crystal & space group & method & result \\
\hline
tetragonal Sr$_{2}$Rh$_{3}$ZnSb$_{4}$ & P-4m2, tetragonal & DFT-r2SCAN & Drude plasma energy ħΩ_p 4.17 eV; √⟨v_F²⟩ 5.97 ×10⁵ m/s; resistivity–mean free path product (ρλ) 17.7 ×10⁻¹⁶ Ω m²; smallest intraband plasma frequency 2.48 eV; maximum plasma frequency 4.80 eV; ρλ along the most favorable axis 13.6 ×10⁻¹⁶ Ω m² \\
monoclinic Pt$_{7}$In$_{3}$ & C2/m, monoclinic & DFT-r2SCAN & absorption cross section per particle volume (C$_{abs}$/V) for a small sphere immersed in water, 400 to 700 nm 15 μm²/μm³; absorption cross section per particle volume (C$_{abs}$/V) for a small sphere immersed in water, 700 to 1350 nm 4.0 μm²/μm³ \\